- NaHg2InTe4 (I-4, #82), temperature: 600, bands: hse06, carriers: holes, doping: 19: phonons at Γ and the response to a field (r2SCAN) DC dielectric constant specified in the AMSET settings 16.0, effective phonon energy for polar optical scattering 11 meV